crystal  space group  system  method  remark  result
low quartz (SiO2)  -  V(O)-V(O) complex  HSE  v_O–v_O(+4) may not be converged; shallow levels aren't counted  highest stable charge 4 e
wurtzite GaN  P63mc  C on N's site next to Ge on Ga's site  HSE  shallow levels aren't counted  highest stable charge 1 e; lowest stable charge 0 e
ferroelectric orthorhombic HfO2  -  Sr(Hf)-Ti(Hf) complex  HSE  the host may rearrange around Sr_Hf–Ti_Hf(+2); shallow levels aren't counted  highest stable charge 2 e
diamond cubic Si  Fd-3m  S(Si)-Zn(Si) complex  HSE  shallow levels aren't counted  highest stable charge 1 e; lowest stable charge 0 e
diamond-cubic Ge  -  C(Ge)-N(Ge) complex  HSE  shallow levels aren't counted  highest stable charge 0 e; lowest stable charge -3 e
monoclinic InGaZnO4  P2/m  V(O) center, an ordered alloy  HSE  shallow levels aren't counted  highest stable charge 2 e; lowest stable charge 0 e